the Bethe-Salpeter equation (on r2SCAN's bands) gives double perovskite Ba2CdWO6 (gap: HSE06) a lowest singlet exciton binding energy from the Bethe–Salpeter equation of 1.139 eV, an energy separation from S1 to the first bright excitonic state of 364 meV, a total oscillator strength of the lowest bright exciton of 1.98 per nm³, a f_osc (first bright exciton, optimal polarization) of 2.0 per nm³ and an E(S1) − E(T1) of 364.3 meV. the Bethe-Salpeter equation (on r2SCAN's bands) predicts that Cl6 Pb2 Sr1 in P31m, no. 157 has a lowest singlet exciton binding energy from the Bethe–Salpeter equation of 0.336 eV, an energy separation from S1 to the first bright excitonic state of 157 meV and an E(S1) − E(T1) of 103.1 meV. the Bethe-Salpeter equation (on r2SCAN's bands) gives Na3 O4 Ta1 in P2/c, no. 13 (gap: G0W0) a lowest singlet exciton binding energy from the Bethe–Salpeter equation of 1.915 eV, an energy separation from S1 to the first bright excitonic state of 127 meV, a splitting between the lowest singlet and the first non-dark singlet of 15 meV, a total oscillator strength of the lowest bright exciton of 0.11 per nm³, a f_osc (first bright exciton, optimal polarization) of 0.3 per nm³ and an E(S1) − E(T1) of 457.1 meV. the Bethe-Salpeter equation (on r2SCAN's bands) gives Ce1 Li1 N1 O1 in P4/nmm, no. 129 a lowest singlet exciton binding energy from the Bethe–Salpeter equation of 0.559 eV, an energy separation from S1 to the first bright excitonic state of 96 meV, a total oscillator strength of the lowest bright exciton of 0.79 per nm³, a f_osc (first bright exciton, optimal polarization) of 1.2 per nm³ and an E(S1) − E(T1) of 107.3 meV. the Bethe-Salpeter equation (on r2SCAN's bands) predicts that Ca3O2(OH)2 in R-3m has a lowest singlet exciton binding energy from the Bethe–Salpeter equation of 0.793 eV, an energy separation from S1 to the first bright excitonic state of 14 meV, a splitting between the lowest singlet and the first non-dark singlet of 14 meV, a total oscillator strength of the lowest bright exciton of 3.52 per nm³, a f_osc (first bright exciton, optimal polarization) of 5.3 per nm³ and an E(S1) − E(T1) of 78.5 meV. the Bethe-Salpeter equation (on r2SCAN's bands) gives F1 Hg1 O2 Se1 in P-1, no. 2 a lowest singlet exciton binding energy from the Bethe–Salpeter equation of 1.081 eV, an energy separation from S1 to the first bright excitonic state of 11 meV, a total oscillator strength of the lowest bright exciton of 3.16 per nm³, a f_osc (first bright exciton, optimal polarization) of 9.5 per nm³ and an E(S1) − E(T1) of 731.0 meV. the Bethe-Salpeter equation (on r2SCAN's bands) gives Ga1 H6 Na1 Sr1 in F-43m, no. 216 a lowest singlet exciton binding energy from the Bethe–Salpeter equation of 0.868 eV, an energy separation from S1 to the first bright excitonic state of 666 meV, a splitting between the lowest singlet and the first non-dark singlet of 532 meV, a total oscillator strength of the lowest bright exciton of 1.35 per nm³, a f_osc (first bright exciton, optimal polarization) of 1.3 per nm³ and an E(S1) − E(T1) of 314.7 meV. the Bethe-Salpeter equation (on r2SCAN's bands) gives Ba3 O9 Sr1 Ta2 in P-3m1, no. 164 (gap: G0W0) a lowest singlet exciton binding energy from the Bethe–Salpeter equation of 0.864 eV, a splitting between the lowest singlet and the first non-dark singlet of 126 meV and an E(S1) − E(T1) of 151.1 meV. the Bethe-Salpeter equation (on r2SCAN's bands) predicts that B1 Li1 O2 in I-42d, no. 122 (gap: G0W0) has a lowest singlet exciton binding energy from the Bethe–Salpeter equation of 0.669 eV, a splitting between the lowest singlet and the first non-dark singlet of 94 meV and an E(S1) − E(T1) of 73.3 meV. the Bethe-Salpeter equation (on r2SCAN's bands) gives vacancy-ordered double perovskite Tl2ZrCl6 in Fm-3m a lowest singlet exciton binding energy from the Bethe–Salpeter equation of 1.223 eV, an energy separation from S1 to the first bright excitonic state of 300 meV, a total oscillator strength of the lowest bright exciton of 1.90 per nm³, a f_osc (first bright exciton, optimal polarization) of 1.9 per nm³ and an E(S1) − E(T1) of 190.0 meV. the Bethe-Salpeter equation (on r2SCAN's bands) predicts that Br3 Ca1 In1 in Cmcm, no. 63 has a lowest singlet exciton binding energy from the Bethe–Salpeter equation of 0.446 eV, a splitting between the lowest singlet and the first non-dark singlet of 1 meV and an E(S1) − E(T1) of 724.4 meV. the Bethe-Salpeter equation (on r2SCAN's bands) gives F4 Lu1 Tl1 in P3121, no. 152 a lowest singlet exciton binding energy from the Bethe–Salpeter equation of 1.281 eV, an energy separation from S1 to the first bright excitonic state of 0.000 meV, a splitting between the lowest singlet and the first non-dark singlet of 0.000 meV, a total oscillator strength of the lowest bright exciton of 2.39 per nm³, a f_osc (first bright exciton, optimal polarization) of 3.6 per nm³ and an E(S1) − E(T1) of 700.7 meV.